Computed values

| Formula | Space group | Theory | Result |
|---|---|---|---|
| cubic Cr6WSi | Pm-3, No. 200 | SevenNet-0 (machine-learned potential) | lowest zone-center optical phonon frequency (negative if imaginary) 105.6 1/cm |
| Ti2CuB2 | Cmmm | PBEsol | lowest zone-center optical phonon frequency (negative if imaginary) 191.9 1/cm; EPC constant λ 0.254; electron mean free path (EMFP) at 300 K 10.32 nm |
| Pb2IrRhN2 | Pmmm | PET-OMat-S (machine-learned potential) | lowest zone-center optical phonon frequency (negative if imaginary) -33.52 1/cm |
| cubic MgPtCuTl | F-43m, No. 216 | PBEsol | lowest zone-center optical phonon frequency (negative if imaginary) 78.33 1/cm |